At the r2SCAN+rVV10 shifted to the HSE06 gap level, CdInSbTe [No. 160] shows an index of refraction at 589 nm for light polarized perpendicular to the c-axis of 3.56 and a refractive index along the c axis at 589 nm of 3.75.
At the r2SCAN+rVV10 shifted to the HSE06 gap level, Li3PoO3(OH) [P21/m] shows a refractive index at 589 nm nearly normal to the ab plane of 1.87, a n (E ∥ b, λ = 589 nm) of 1.93 and a refractive index n at 5° from [100] (λ = 589 nm) of 1.94.
According to r2SCAN shifted to the HSE06 gap, Cu2CdSiS4 [No. 121] has an index of refraction at 589 nm for light polarized perpendicular to the c-axis of 2.65 and a refractive index along the c axis at 589 nm of 2.67.
At the r2SCAN shifted to the HSE06 gap level, HoWO4Cl [No. 12] shows a n (E ∥ b, λ = 589 nm) of 1.86, a principal index of refraction at λ = 589 nm with vibration direction 5° from c of 1.96 and a principal refractive index at 589 nm (axis close to the bc-plane normal) of 1.97.
At the r2SCAN shifted to the HSE06 gap level, Na2LiRhCl6 [No. 146] shows an index of refraction at 589 nm for light polarized perpendicular to the c-axis of 1.83 and a refractive index along the c axis at 589 nm of 1.80.
According to r2SCAN+rVV10 shifted to the HSE06 gap, C12H16Br2N2Na2O7S2 [No. 5] has a n (E ∥ b, λ = 589 nm) of 1.71, a refractive index n at 7° from [100] (λ = 589 nm) of 1.76 and a refractive index at 589 nm nearly normal to the ab plane of 1.79.
According to r2SCAN+rVV10 shifted to the HSE06 gap, Cs2NaCaCl5 [Cmc21] has a refractive index n along [100] at λ = 589 nm of 1.65, a n (E ∥ b, λ = 589 nm) of 1.65 and a refractive index along the c axis at 589 nm of 1.63.
According to r2SCAN shifted to the HSE06 gap, Ca2YRuO6 [Pc] has a refractive index n at 54° from [100] (λ = 589 nm) of 2.24, a principal index of refraction at λ = 589 nm with vibration direction 19° from c of 2.31 and a n (E ∥ b, λ = 589 nm) of 2.32.
At the r2SCAN shifted to the HSE06 gap level, CaAgP3O9 [No. 2] shows a refractive index n at 36° from [100] (λ = 589 nm) of 1.64, a principal index of refraction at λ = 589 nm with vibration direction 44° from c of 1.66 and a n(589 nm) at 41° from the b axis of 1.67.
At the r2SCAN+rVV10 shifted to the HSE06 gap level, C9H6Cl4N4O2 [P-1] shows a n(589 nm) at 10° from the b axis of 1.44, a refractive index at 589 nm nearly normal to the ab plane of 1.83 and a refractive index n at 13° from [100] (λ = 589 nm) of 2.05.